Computed values

MgCdZn3O5 (space group R3m) | PET-OMat-S+D3(BJ) (machine-learned potential) | unit cell volume (hexagonal axes): 386.7 Å³ | number of atoms in the cell: 30
Ca2Ba3Si2N6 (space group No. 15) | r²SCAN+rVV10 | unit cell volume (Z = 4): 884.5 Å³
Na4SiO4 (space group No. 2) | DFT-r2SCAN | unit cell volume: 227.2 Å³ | number of formula units Z: 2
MgI2O6 (space group P3) | PET-OMAD-S+D3(BJ) (machine-learned potential) (remark: doubtful: it relaxed to a cell whose proportions differ from the given one's by over 8%) | unit cell volume: 114.6 Å³ | number of formula units Z: 1 | volume per atom: 12.74 Å³
GaPd2Ba (space group No. 166) | DFT-r2SCAN | unit cell volume (hexagonal axes): 283.6 Å³ | number of atoms in the cell: 12
AuAg2RbSe2 (space group No. 12) | DFT-r2SCAN | unit cell volume: 368.5 Å³ | number of atoms in the cell: 12 | volume per atom: 30.71 Å³
WRe2S5Te (space group Cm) | HSE06+D3(BJ) | unit cell volume (Z = 2): 324.3 Å³
ordered W0.5Mo0.5Rh (space group No. 139) | rMS-RPBEl | unit cell volume: 116.2 Å³ | number of atoms in the cell: 8 | volume per atom: 14.53 Å³